r²SCAN gives YVB4 (P6/mmm) a mean Bader basin volume (Y) of 13.2 Å³, a mean Bader basin volume (V) of 8.3 Å³ and a mean Bader basin volume (B) of 9.1 Å³.

r²SCAN gives rhombohedral Ta₂W₃Mo₂ (R3̄m) a mean Bader basin volume (Ta) of 14.6 Å³, a mean Bader basin volume (W) of 17.6 Å³ and a mean Bader basin volume (Mo) of 16.1 Å³.

r²SCAN predicts that hexagonal Zr₄C₂SbSe (P6̄m2) has a mean Bader basin volume (Zr) of 13.5 Å³, a mean Bader basin volume (C) of 15.6 Å³, a mean Bader basin volume (Sb) of 29.1 Å³ and a mean Bader basin volume (Se) of 24.1 Å³.

r2SCAN+rVV10 gives rhombohedral RbK₃Tl₄Cl₈ (R3̄m) a mean Bader basin volume (Rb) of 27.2 Å³, a mean Bader basin volume (K) of 21.4 Å³, a mean Bader basin volume (Tl) of 32.8 Å³ and a mean Bader basin volume (Cl) of 36.0 Å³.

r²SCAN predicts that ScMgRh4In2 (P4/mmm) has a mean Bader basin volume (Sc) of 9.7 Å³, a mean Bader basin volume (Mg) of 5.3 Å³, a mean Bader basin volume (Rh) of 20.3 Å³ and a mean Bader basin volume (In) of 15.7 Å³.

r²SCAN predicts that Ni7Sn8 (P2/m) has a mean Bader basin volume (Ni) of 13.5 Å³ and a mean Bader basin volume (Sn) of 20.1 Å³.

r²SCAN gives orthorhombic Ca₃Pd₄Sn₄ (Immm) a mean Bader basin volume (Ca) of 14.6 Å³, a mean Bader basin volume (Pd) of 25.1 Å³ and a mean Bader basin volume (Sn) of 27.7 Å³.

r²SCAN predicts that Au12Zn3In (P4/mmm) has a mean Bader basin volume (Au) of 18.6 Å³, a mean Bader basin volume (Zn) of 11.6 Å³ and a mean Bader basin volume (In) of 15.4 Å³.